{"compound": "monoclinic strontium gold oxide (SrAuO2)", "space_group": "C2/m", "method": "GW (G₀W₀@LDA)", "theoretical minimum vertical band gap [eV]": 3.258}
{"compound": "AlSb", "space_group": "F-43m", "system": "+0.75% shear strain between [110] and [001]", "method": "DSH", "theoretical minimum vertical band gap [eV]": 2.290, "experiment": "unstrained AlSb (F-43m): smallest direct gap = 2.22 eV (300 K, optical)"}
{"compound": "monoclinic bismuth tungsten oxide (Bi2WO6)", "space_group": "C2/m", "system": "(100)-plane biaxial strain: -3%", "method": "HSE", "theoretical minimum vertical band gap [eV]": 3.107}
{"compound": "trigonal La2O2S", "space_group": "P-3m1", "system": "with the lattice vectors of Pr2O2S", "method": "HSEsol", "theoretical minimum vertical band gap [eV]": 4.614}
{"compound": "tetragonal ordered Cs0.25K0.25Rb0.5MgP", "space_group": "I4mm", "system": "+2% (100) biaxial strain, out-of-plane dimension fixed", "method": "r²SCAN", "theoretical minimum vertical band gap [eV]": 1.898}
{"compound": "monoclinic Hf2ZrS4Se2", "space_group": "Cm", "system": "atomically thin sheet, 2L", "method": "HISS+SOC", "theoretical minimum vertical band gap [eV]": 1.915, "m_h* (harmonic average over directions) [m₀]": 0.240}
{"compound": "Li3NbTe4", "space_group": "P-43m", "method": "r²SCAN", "theoretical minimum vertical band gap [eV]": 1.990}
{"compound": "rhombohedral ordered In0.5Ga1.5NSb", "space_group": "R3m", "system": "(11-20) slab, 9.5 Å slab", "method": "HSE", "theoretical minimum vertical band gap [eV]": 0.294}
{"compound": "tetragonal Cd3Se2Te", "space_group": "I-4m2", "method": "GGA-PBEsol", "theoretical minimum vertical band gap [eV]": 0.392}
{"compound": "trigonal ordered Na0.5Li0.5TaS2", "space_group": "P-3m1", "system": "(0001)-plane biaxial strain: -1.5%", "method": "DD-PBE0", "theoretical minimum vertical band gap [eV]": 2.021}
{"compound": "cubic strontium copper phosphide (SrCuP)", "space_group": "F-43m", "method": "TPSS", "theoretical minimum vertical band gap [eV]": 0.316}
{"compound": "trigonal Sn2As2Te5", "space_group": "P-3m1", "system": "(0001)-plane biaxial strain: -1%", "method": "revPBE0", "remark": "doubtful", "theoretical minimum vertical band gap [eV]": 0.802}
{"compound": "tetragonal gold zinc tin sulfide (Au2ZnSnS4)", "space_group": "I-42m", "method": "N12-SX", "theoretical minimum vertical band gap [eV]": 0.350, "m_h* (harmonic average over directions) [m₀]": 0.175}
{"compound": "rhombohedral magnesium aluminum bismuth oxide (Mg2AlBiO6)", "space_group": "R3", "method": "MS-PBEl", "theoretical minimum vertical band gap [eV]": 1.966}
{"compound": "MgTl2CdF6", "space_group": "P4/mmm", "system": "at 12 GPa", "method": "GGA-PBEsol", "theoretical minimum vertical band gap [eV]": 3.696}
{"compound": "tetragonal magnesium silver tin selenide (MgAg2SnSe4)", "space_group": "I-42m", "system": "(100)-plane biaxial strain: +0.5%", "method": "HSE", "theoretical minimum vertical band gap [eV]": 1.043, "strain energy [meV atom⁻¹]": 0.167, "average in-plane stress (σ_xx + σ_yy)/2 (tensile > 0) [GPa]": 0.194}